Computed values

Rh2O3(II)-type Al2O3 | SCAN+rVV10 | unit-cell volume (Z = 4): 164.7 Å³
TiMo3S2Se6 (P3m1, trigonal) | r2SCAN+D3(BJ) | cell volume V: 241.4 Å³ | number of atoms in the cell: 12
TiNbMn2 (P4/mmm, tetragonal) | SevenNet-0 (machine-learned potential) | unit cell volume: 55.11 Å³ | number of atoms in the cell: 4 | volume per atom: 13.78 Å³
Fe2Ge (Pbcm, orthorhombic) | r²SCAN | cell volume V (Z = 4): 152.2 Å³
CaCd7O8 (P-6m2, hexagonal) | HSE | unit cell volume: 247.0 Å³ | number of formula units Z: 1
ZrNbGa (I4/mmm, tetragonal) | r²SCAN | unit cell volume: 226.7 Å³ | number of atoms in the cell: 12 | volume per atom: 18.89 Å³
Ca2SnS2Se2 (I4/mmm, tetragonal) | GGA-PBEsol | volume of the unit cell (Z = 2): 357.9 Å³ | volume per atom: 25.56 Å³
malayaite (CaSnSiO5) | r²SCAN | unit cell volume: 392.0 Å³ | number of atoms in the cell: 32
La7CoCl12 (R-3, rhombohedral) | r2SCAN+rVV10 | cell volume (hexagonal axes, 60 atoms): 1988 Å³ | volume per atom: 33.14 Å³
Ta3NbV4Al4 (Pmm2, orthorhombic) | r²SCAN | cell volume: 185.0 Å³ | number of formula units Z: 1 | volume per atom: 15.42 Å³
SrPt2ZnIn (I-4m2, tetragonal) | optPBE-vdW | unit-cell volume: 222.3 Å³ | number of formula units Z: 2
pyrite-type GeO2 | HSE | unit cell volume (Z = 4): 102.6 Å³
C19H15FO2 (P-1) | r2SCAN+rVV10 | conventional cell volume: 699.3 Å³ | number of formula units Z: 2
Rb2TeBr2Cl2I2 (C2/m, monoclinic) | GGA-PBEsol | volume of the conventional unit cell (Z = 2): 642.5 Å³
Cd2SnSe3S (Cm, monoclinic) | r²SCAN | conventional cell volume: 408.9 Å³ | number of atoms in the cell: 14
NaZn4N3 (R-3m, rhombohedral) | r²SCAN | unit cell volume (hexagonal axes): 290.2 Å³ | number of formula units Z: 3
calomel (HgCl) | RPBE (remark: it relaxed far from the starting structure) | unit-cell volume: 359.9 Å³ | number of atoms in the cell: 8 | volume per atom: 44.99 Å³
K3Sc3Ti2O10 (Cmcm, orthorhombic) | r2SCAN+rVV10 | conventional cell volume (72 atoms): 1030 Å³ | volume per atom: 14.31 Å³
SeO2 (Cmce, orthorhombic) | r2SCAN+rVV10 | unit cell volume: 1174 Å³ | number of formula units Z: 24
AlB2-type VB2 | PET-OMat (a learned potential that was trained on PBE), at its own relaxed structure and not DFT's | volume of the unit cell (3 atoms): 23.58 Å³
Ga4NP3 (R3m, rhombohedral) | PET-OMAD-S (machine-learned potential) | volume of the unit cell (hexagonal axes): 427.3 Å³ | number of formula units Z: 3
MgFe2F6 (Cmmm) | r2SCAN+U | unit cell volume (Z = 4): 424.4 Å³ | volume per atom: 11.79 Å³
Li12Al3Si4 (I-43d, cubic) | r²SCAN | unit cell volume (76 atoms): 1154 Å³
CoAgAs4 (P21/c) | PET-OMat-S (machine-learned potential) | conventional cell volume: 215.9 Å³ | number of formula units Z: 2
CaZn3In (Fmm2, orthorhombic) | GGA-PBEsol | unit cell volume: 401.2 Å³ | number of formula units Z: 4 | volume per atom: 20.06 Å³
Cu3CdCl8 (C2/m, monoclinic) | r2SCAN+rVV10 | cell volume: 526.1 Å³ | number of atoms in the cell: 24 | volume per atom: 21.92 Å³
SrNb(BO3)2 (P-1, triclinic) | r²SCAN | unit cell volume (10 atoms): 119.7 Å³
ordered Zr0.5Ti0.5B2 (Immm, orthorhombic) | PET-MAD-S 1.6 (machine-learned potential) | unit cell volume: 113.9 Å³ | number of atoms in the cell: 12
Li3PS4 (P-43m, cubic) | r²SCAN | volume of the conventional unit cell (Z = 1): 212.4 Å³ | volume per atom: 26.55 Å³
Nb4Co2N (Fd-3m, cubic) | r²SCAN | cell volume V: 1561 Å³ | number of atoms in the cell: 112
SrYNi2P2 (P-3m1) | r²SCAN | unit-cell volume: 109.6 Å³ | number of formula units Z: 1
SrZn (Pnma, orthorhombic) | r²SCAN | cell volume V (Z = 4): 251.4 Å³ | volume per atom: 31.42 Å³